Computed values

r²SCAN gives Sc2Mn2Ge2C in I4/mmm a per-atom electron population of the occupied Sc(3d) states of 1.9, a normalized first moment of the occupied Sc 3d projected density of states about EF of -2.20 eV, a per-atom electron population of the occupied Mn(3d) states of 5.5, a normalized first moment of the occupied Mn 3d projected density of states about EF of -3.24 eV, a per-atom electron population of the occupied Ge(4s) states of 1.5 and a normalized first moment of the occupied Ge 4s projected density of states about EF of -9.03 eV.
r²SCAN gives hexagonal SrPt₂P in P6₂22 a per-atom electron population of the occupied Pt(5d) states of 9.0, a normalized first moment of the occupied Pt 5d projected density of states about EF of -3.80 eV, a per-atom electron population of the occupied P(3p) states of 3.8 and a normalized first moment of the occupied P 3p projected density of states about EF of -5.01 eV.
r²SCAN gives orthorhombic LaRuSn₂ in Cmcm a per-atom electron population of the occupied La(5d) states of 2.2, a normalized first moment of the occupied La 5d projected density of states about EF of -2.35 eV, a per-atom electron population of the occupied La(4f) states of 0.2, a normalized first moment of the occupied La 4f projected density of states about EF of -1.53 eV, a per-atom electron population of the occupied Ru(4d) states of 7.5 and a normalized first moment of the occupied Ru 4d projected density of states about EF of -1.81 eV.
r²SCAN predicts that monoclinic Cs₂RbKV₂O₇ in C2/m has a per-atom electron population of the occupied V(3d) states of 3.0, an occupied V 3d band centre relative to the VBM of -2.48 eV, a per-atom electron population of the occupied O(2p) states of 4.9 and an occupied O 2p band centre relative to the VBM of -1.47 eV.
r²SCAN gives orthorhombic ScHfNi in Pnma a per-atom electron population of the occupied Sc(3d) states of 1.8, a normalized first moment of the occupied Sc 3d projected density of states about EF of -1.67 eV, a per-atom electron population of the occupied Hf(5d) states of 3.3, a normalized first moment of the occupied Hf 5d projected density of states about EF of -1.95 eV, a per-atom electron population of the occupied Ni(3d) states of 8.8 and a normalized first moment of the occupied Ni 3d projected density of states about EF of -2.44 eV.
r²SCAN gives tetragonal copper cadmium germanium selenide a per-atom electron population of the occupied Ge(4p) states of 2.2, a per-atom electron population of the occupied Se(4p) states of 4.7 and an occupied Se 4p band centre relative to the VBM of -3.66 eV.
r²SCAN gives Sr2CaPt4Sn3 in P-4m2 a per-atom electron population of the occupied Pt(5d) states of 9.3, a normalized first moment of the occupied Pt 5d projected density of states about EF of -3.23 eV, a per-atom electron population of the occupied Sn(5s) states of 1.6, a normalized first moment of the occupied Sn 5s projected density of states about EF of -7.77 eV, a per-atom electron population of the occupied Sn(5p) states of 3.1 and a normalized first moment of the occupied Sn 5p projected density of states about EF of -3.12 eV.
r²SCAN predicts that monoclinic Ca₂RuF₈ in C2/m has a per-atom electron population of the occupied Ru(4d) states of 5.6, an occupied Ru 4d band centre relative to the VBM of -3.79 eV, a per-atom electron population of the occupied F(2p) states of 5.6 and an occupied F 2p band centre relative to the VBM of -4.14 eV.
r²SCAN predicts that orthorhombic Ca₃Zn₈Ga₃ in Immm has a per-atom electron population of the occupied Zn(3d) states of 10, a normalized first moment of the occupied Zn 3d projected density of states about EF of -7.62 eV, a per-atom electron population of the occupied Ga(4s) states of 1.5, a normalized first moment of the occupied Ga 4s projected density of states about EF of -6.32 eV, a per-atom electron population of the occupied Ga(4p) states of 3.1 and a normalized first moment of the occupied Ga 4p projected density of states about EF of -3.07 eV.
r²SCAN+U gives Mg2FeO4 in Fd-3m a per-atom electron population of the occupied Fe(3d) states of 5.6, a normalized first moment of the occupied Fe 3d projected density of states about EF of -5.13 eV, a per-atom electron population of the occupied O(2p) states of 5.2 and a normalized first moment of the occupied O 2p projected density of states about EF of -2.19 eV.
r²SCAN predicts that orthorhombic Zr₃MnSi₂ in Pnma has a per-atom electron population of the occupied Zr(4d) states of 3.2, a normalized first moment of the occupied Zr 4d projected density of states about EF of -2.00 eV, a per-atom electron population of the occupied Mn(3d) states of 5.7, a normalized first moment of the occupied Mn 3d projected density of states about EF of -2.66 eV, a per-atom electron population of the occupied Si(3p) states of 3.1 and a normalized first moment of the occupied Si 3p projected density of states about EF of -3.05 eV.
r²SCAN predicts that tetragonal PtCrSnO₆ in P4₂nm has a per-atom electron population of the occupied Sn(5p) states of 0.8, an occupied Sn 5p band centre relative to the VBM of -5.29 eV, a per-atom electron population of the occupied O(2p) states of 4.9 and an occupied O 2p band centre relative to the VBM of -3.93 eV.